DFT (r2SCAN) gives YPd3B2 (P6/mmm) (remark: the magnetic order is undecided) a total spin moment per formula unit of 0.00 μB.
DFT (r2SCAN) gives AgCl4CuZn (Cmcm) a total spin moment per formula unit of 0.00 μB.
r2SCAN+rVV10 gives SmBe2ScS5 (Amm2) (remark: 4f moments left out) a total spin moment per formula unit of 0.00 μB.
r2SCAN+rVV10 gives CuGe2O6Sr (C2/c) a total spin moment per formula unit of 0.00 μB.
r2SCAN+D4 gives Bi6MoO9Cl6 (C2/m) a total spin moment per formula unit of 0.00 μB.
DFT (r2SCAN) gives C2CaHgO6 (R-3) a total spin moment per formula unit of 0.00 μB.
DFT (r2SCAN) predicts that Mo3C2H (P6_3/mmc) has a total spin moment per formula unit of 0.00 μB.
r2SCAN+rVV10 predicts that YPdSb (P63mc) has a total spin moment per formula unit of 0.00 μB.
DFT (r2SCAN) gives hexagonal ditungsten trinitride a total spin moment per formula unit of 0.00 μB.
r2SCAN+U gives FeKNaO3 (C2/c) a total spin moment per formula unit of 0.00 μB.
DFT (r2SCAN) predicts that Au2RuO5 (Pnnm) has a total spin moment per formula unit of 0.00 μB.
optB86b-vdW gives CaSb4Te7 (P-3m1) a total spin moment per formula unit of 0.00 μB.